| formula | symmetry | functional | remark | result |
|---|---|---|---|---|
| ZnAl2SnP4 | I-4 | DFT (r2SCAN) | - | calculated density 3.49 g/cm³; decomposition energy (negative if stable) 2 meV atom⁻¹; cohesive energy per atom 3.69 eV atom⁻¹ |
| non-crystalline 72SnO2-28MgO (mol%) | - | r²SCAN+rVV10 | a learned potential made the glass | mass density (ρ) 5.816 g/cm³; E-modulus 131.972 GPa; cation coordination number (mean) 5.599; mean bond length 2.060 Å; per-atom formation energy -2.005 eV atom⁻¹ |
| Tc6Cu4Sr7O21 | No. 12 | r²SCAN+U | - | calculated density 6.14 g/cm³; decomposition energy (negative if stable) 29 meV atom⁻¹ |
| Zn3GeO5 | P2 | DFT (r2SCAN) | - | calculated density 6.24 g/cm³; decomposition energy (negative if stable) 60 meV atom⁻¹; cohesive energy per atom 4.17 eV atom⁻¹ |